Simulation summary

Task: estimate the r2SCAN+U result for KCuCoF$_7$ (#4).
Answer: unit cell volume 263.2 Å³, number of atoms in the cell 20 and volume per atom 13.16 Å³